DFT results

DFT-r2SCAN predicts that RuIr5 [Cmmm] (+3% biaxial strain in the (001) plane, other dimensions held) has a lowest optical phonon at the zone centre (negative if imaginary) of 95.48 cm⁻¹. DFT-r2SCAN predicts that Ba4BiAsO8 [Cmmm, orthorhombic] (lattice parameters set to Ba4BiSbO8 values) has a lowest optical phonon at the zone centre (negative if imaginary) of -66.16 cm⁻¹, a mean electronic relative permittivity of 4.629 and a long-wavelength refractive index (mean over directions) of 2.152. DFT-PBEsol predicts that the Zn-Ni-Cu compound ZnNiCu [Imma, orthorhombic] has a lowest optical phonon at the zone centre (negative if imaginary) of -66.15 cm⁻¹. DFT-PBEsol gives CaMg7O8 [P3m1] a lowest optical phonon at the zone centre (negative if imaginary) of 122.9 cm⁻¹, a mean electronic relative permittivity of 3.142, a long-wavelength refractive index (mean over directions) of 1.773 and a birefringence (extraordinary less ordinary index) of 0.025. DFT-r2SCAN gives Mg2Zn3CdS2Se4 [P1, triclinic] (-1.5% (100) biaxial strain) a lowest optical phonon at the zone centre (negative if imaginary) of 51.40 cm⁻¹. GFN1-xTB (tight binding) predicts that ordered AlP0.25As0.5Sb0.25 [P-4m2, tetragonal] has a lowest optical phonon at the zone centre (negative if imaginary) of -38.09 cm⁻¹. DFT-r2SCAN predicts that ScAgGa [P-6m2] has a lowest optical phonon at the zone centre (negative if imaginary) of 95.23 cm⁻¹. optPBE-vdW gives ZnSnSb2 [I-42d] (+1.2% biaxial strain in the (001) plane) a lowest optical phonon at the zone centre (negative if imaginary) of 40.16 cm⁻¹. DFT-HSE06 gives cesium potassium telluride (CsKTe) [P4_2/mmc, tetragonal] a lowest optical phonon at the zone centre (negative if imaginary) of 39.15 cm⁻¹. DFT (LDA) gives alpha-tin selenide [Pnma, orthorhombic] (+1.6% axial strain along [100] at fixed cross-section) a lowest optical phonon at the zone centre (negative if imaginary) of 27.50 cm⁻¹. Stillinger-Weber (force field) predicts that mercury telluride [P4_2/mnm, tetragonal] (+1.5% (001) biaxial strain) has a lowest optical phonon at the zone centre (negative if imaginary) of 18.12 cm⁻¹. DFT-PBEsol predicts that NbW2Mo2C5 [P3m1] has a lowest optical phonon at the zone centre (negative if imaginary) of 94.62 cm⁻¹, a resistivity from phonons at 300 K (in the basal plane) of 15.31 μΩ cm, a resistivity from phonons at 300 K (along c) of 52.07 μΩ cm, an electron-phonon coupling constant λ of 0.298 and an electrons' mean free path at 300 K of 9.944 nm. DFT-r2SCAN predicts that potassium lithium hafnium selenide (K2Li2HfSe4) [C2/m, monoclinic] has a lowest optical phonon at the zone centre (negative if imaginary) of 56.71 cm⁻¹. GFN1-xTB (tight binding) predicts that Pb4SnTe5 [R-3m] (-1% biaxial strain in the (0001) plane) has a lowest optical phonon at the zone centre (negative if imaginary) of 46.85 cm⁻¹. DFT-PBEsol predicts that the Zn-Ru compound Zn3Ru [P6_3/mmc, hexagonal] has a lowest optical phonon at the zone centre (negative if imaginary) of 79.39 cm⁻¹, a resistivity from phonons at 300 K (in the basal plane) of 30.30 μΩ cm, a resistivity from phonons at 300 K (along c) of 12.63 μΩ cm, an electron-phonon coupling constant λ of 0.409 and an electrons' mean free path at 300 K of 7.407 nm. DFT-PBEsol predicts that TlNO3 [R3m] has a lowest optical phonon at the zone centre (negative if imaginary) of 77.60 cm⁻¹, a mean electronic relative permittivity of 3.266, a long-wavelength refractive index (mean over directions) of 1.807 and a birefringence (extraordinary less ordinary index) of -0.321. Measurements on TlNO3 (orthorhombic, Pnma) find a refractive index of 1.817 (at 589 nm). DFT-r2SCAN gives tin iron germanide (SnFe3Ge2) [P6/mmm, hexagonal] (-1.5% axial strain along [11-20] at fixed cross-section) a lowest optical phonon at the zone centre (negative if imaginary) of 67.29 cm⁻¹. DFT-r2SCAN gives zirconium titanium boride (ZrTi2B6) [R-3m, rhombohedral] a lowest optical phonon at the zone centre (negative if imaginary) of 283.7 cm⁻¹. DFT-PBEsol gives LuSbS [I4/mmm, tetragonal] a lowest optical phonon at the zone centre (negative if imaginary) of 34.84 cm⁻¹. DFT-r2SCAN predicts that Ca4Bi2O [I4/mmm] has a lowest optical phonon at the zone centre (negative if imaginary) of 53.23 cm⁻¹. DFT-r2SCAN predicts that magnesium copper tin telluride (MgCu2SnTe4) [I-4, tetragonal] has a lowest optical phonon at the zone centre (negative if imaginary) of 52.74 cm⁻¹, a mean lattice thermal conductivity at 300 K of 6.546 W/(m K), a lattice thermal conductivity across the c axis at 300 K of 6.567 W/(m K), a lattice thermal conductivity along the c axis at 300 K of 6.505 W/(m K) and a mean lattice thermal conductivity at 300 K with a single isotope of each element of 6.664 W/(m K). PET-MAD-S 1.6 (machine-learned potential) predicts that the Ca-Ru-Ga compound CaRu2Ga3 [P6/mmm, hexagonal] has a lowest optical phonon at the zone centre (negative if imaginary) of 113.4 cm⁻¹. HISS gives ordered Ba2Mg0.5Zn0.5 [P4/mmm, tetragonal] a lowest optical phonon at the zone centre (negative if imaginary) of 25.41 cm⁻¹. DFT-HSE06 gives the Au-Ag-In compound AuAg3In2 [Pm, monoclinic] a lowest optical phonon at the zone centre (negative if imaginary) of 43.33 cm⁻¹.